First-principles data

orthorhombic ordered In₀.₆Al₀.₄P₀.₆As₀.₄ (space group Imm2)
functional: r2SCAN
conventional cell volume (20 atoms): 489.6 Å³

tetragonal GeMoSi (space group I4mm)
functional: PBEsol
conventional cell volume: 84.09 Å³
number of atoms in the cell: 6

monoclinic Cr₂F₅ (space group C2/c)
functional: PBE
conventional cell volume: 375.8 Å³
number of formula units Z: 4

MgAl2Te4 (space group I4/m)
functional: HSE06+D3
conventional cell volume: 412.2 Å³
number of atoms in the cell: 14

tetragonal FePt₂Zn (space group P4/mmm)
functional: r2SCAN
conventional cell volume (Z = 1): 56.48 Å³

cubic Br₆Cs₂MoNa (space group Fm-3m)
functional: r2SCAN+U+rVV10
conventional cell volume (40 atoms): 1308 Å³
volume per atom: 32.69 Å³

monoclinic CoLaO₅Sr₂ (space group C2)
functional: r2SCAN+U
conventional cell volume: 501.8 Å³
number of formula units Z: 4

TiMo3 (space group Immm)
functional: LDA
conventional cell volume (8 atoms): 120.0 Å³

orthorhombic GaIr₆Li₃Mo₂ (space group Immm)
functional: rev-vdW-DF2
conventional cell volume: 325.0 Å³
number of formula units Z: 2
volume per atom: 13.54 Å³

monoclinic AtBiNa₂O₆ (space group P2₁/c)
functional: r2SCAN
conventional cell volume: 267.0 Å³
number of formula units Z: 2
volume per atom: 13.35 Å³

rock-salt ClK
functional: RPBE
conventional cell volume (8 atoms): 284.4 Å³

orthorhombic Fe₆Ga₆Ho (space group Immm)
functional: r2SCAN
conventional cell volume (26 atoms): 367.6 Å³
volume per atom: 14.14 Å³

β-AuSe (space group C2/m)
functional: r2SCAN+D3(BJ)-ATM+SOC
conventional cell volume: 191.5 Å³
number of formula units Z: 4

orthorhombic Ga₃Mg₄Sc₂ (space group Amm2)
functional: r2SCAN
conventional cell volume: 359.1 Å³
number of formula units Z: 2

W3MoSi8 (space group P4/mmm)
functional: r2SCAN
conventional cell volume: 160.8 Å³
number of formula units Z: 1

rhombohedral Cd₃CsLuS₅ (space group R3m)
functional: r2SCAN
conventional cell volume (hexagonal axes, 30 atoms): 793.8 Å³

cubic F₃HK₄ (space group Pm-3m)
functional: PBEsol
conventional cell volume (Z = 1): 151.9 Å³
volume per atom: 18.98 Å³

tetragonal I₅In₄Rb (space group I4/m)
functional: r2SCAN
conventional cell volume (Z = 2): 883.0 Å³

tetragonal AgF₂Li (space group P4/mmm)
functional: optB88-vdW
conventional cell volume (4 atoms): 54.03 Å³
volume per atom: 13.51 Å³

NiSb2 (space group Pnnm)
functional: r2SCAN+rVV10
conventional cell volume: 125.2 Å³
number of formula units Z: 2

tetragonal AgAuPt₂Zr₈ (space group I4/mmm)
functional: PET-OMat-S (machine-learned potential)
conventional cell volume: 499.1 Å³
number of atoms in the cell: 24

monoclinic AcCClN₂ (space group P2₁/m)
functional: r2SCAN
conventional cell volume (Z = 2): 173.9 Å³
volume per atom: 17.39 Å³

monoclinic CaPbS₂ (space group C2/m)
functional: MS1
conventional cell volume: 608.8 Å³
number of atoms in the cell: 24
volume per atom: 25.37 Å³

rhombohedral Co₃Ge₄Ni (space group R3)
functional: PET-OMat-S (machine-learned potential)
conventional cell volume (hexagonal axes): 302.4 Å³
number of formula units Z: 3

tetragonal Cu₄Ni₁₅V (space group P4/mmm)
functional: r2SCAN
conventional cell volume (20 atoms): 214.4 Å³

trigonal Hf₂S₄Se₂Zr (space group P3m1)
functional: PET-OMat-S+D3(BJ) (machine-learned potential)
conventional cell volume: 202.4 Å³
number of formula units Z: 1

hexagonal ordered Ba₀.₅Ca₀.₅Pt₄B (space group P6/mmm)
functional: r2SCAN
conventional cell volume: 200.8 Å³
number of atoms in the cell: 12

hexagonal AuSiY (space group P-6m2)
functional: SevenNet-0 (machine-learned potential)
conventional cell volume (3 atoms): 63.04 Å³

CoIn (space group P6/mmm)
functional: r2SCAN
conventional cell volume (6 atoms): 106.5 Å³
volume per atom: 17.75 Å³

rhombohedral Al₂CuTi₂ (space group R3m)
functional: PBEsol
conventional cell volume (hexagonal axes, Z = 3): 232.1 Å³
volume per atom: 15.48 Å³

monoclinic Co₂Fe₃Ni (space group P2/m)
functional: PBE
conventional cell volume (6 atoms): 69.30 Å³

monoclinic AsInTe₃ (space group P2₁/m)
functional: rev-vdW-DF2
conventional cell volume: 299.8 Å³
number of formula units Z: 2
volume per atom: 29.98 Å³